Simulation summary

AlKH2 [Cmcm, orthorhombic] by AMSET without the carriers' screening of phonons (r2SCAN's bands fitted to HSE06's, with spin-orbit coupling) => AMSET-calculated hole mobility μh at 600 K 10 cm²/(V s), AMSET-calculated p-type power factor maximized over carrier concentration at 600 K 14.4 μW/(cm K²), thermoelectric power from AMSET for 10¹⁹ holes/cm³ at 600 K 489 μV/K, p-type zT_max at 600 K for an assumed κ_lat 0.67, AMSET hole mobility along the second-best axis at 600 K 0.0 cm²/(V s), hole POP scattering rate at 600 K (undoped crystal) 350.8 per ps
Cd4HgTe5 [R3m, rhombohedral] by AMSET without the carriers' screening of phonons (r2SCAN's bands fitted to HSE06's, with spin-orbit coupling) => AMSET-calculated hole mobility μh at 600 K 26 cm²/(V s), AMSET-calculated p-type power factor maximized over carrier concentration at 600 K 5.3 μW/(cm K²), thermoelectric power from AMSET for 10¹⁹ holes/cm³ at 600 K 313 μV/K, p-type zT_max at 600 K for an assumed κ_lat 0.26, AMSET hole mobility along the second-best axis at 600 K 34 cm²/(V s), hole POP scattering rate at 600 K (undoped crystal) 115.1 per ps